Compound; Space group; Theory; Remark; Result
FePtPd3Mn3; Pmm2, No. 25; PBEsol; not the ground state; "unit cell volume 111.9 Å³; number of atoms in the cell 8"
Na2K3Br5; C2/m, No. 12; MACE-MPA-0 (machine-learned potential); -; unit cell volume (20 atoms) 673.2 Å³
titanium(IV) oxide; P3_221, No. 154; PBEsol; -; unit cell volume (Z = 3) 177.4 Å³
LaTcB; P4/nmm; PBEsol; -; unit cell volume (Z = 2) 101.2 Å³
CaSc4B4ON2; P-3m1, No. 164; PBEsol; -; unit cell volume (24 atoms) 261.4 Å³
Mo2As2P; Amm2; PBEsol; -; "unit cell volume (Z = 2) 165.7 Å³; volume per atom 16.57 Å³"
CaPtGa6; P4/mmm, No. 123; MACE-MPA-0 (machine-learned potential); -; "unit cell volume 157.6 Å³; number of atoms in the cell 8"
RuPSe; P2_1/c, No. 14; PBEsol; -; "unit cell volume 192.5 Å³; number of formula units Z 4"
stannite Cu2ZnGeSe4; I-42m; CHGNet 0.3.0 (machine-learned potential); -; unit cell volume (16 atoms) 361.2 Å³
Mg13Mn14O42; R-3, No. 148; r²SCAN+U; -; "unit cell volume (hexagonal axes) 2037 Å³; number of formula units Z 3"
PbHgSeTe; P6_3mc, No. 186; PBE+D3(BJ); -; "unit cell volume 280.9 Å³; number of formula units Z 2"
OsBe2B2; Pa-3, No. 205; PBE; -; unit cell volume (20 atoms) 177.2 Å³
CsTlO2; R-3m, No. 166; SevenNet-0 (machine-learned potential); -; unit cell volume (hexagonal axes, 12 atoms) 229.6 Å³
Sr4CuNiO6; Cmcm, No. 63; PBE+U; -; unit cell volume (Z = 4) 725.3 Å³
PdAl6Ge2; P-62m, No. 189; r²SCAN; -; "unit cell volume 150.7 Å³; number of formula units Z 1"
NiCu2GeP4; I-4, No. 82; r²SCAN+rVV10; -; "unit cell volume 276.5 Å³; number of atoms in the cell 16; volume per atom 17.28 Å³"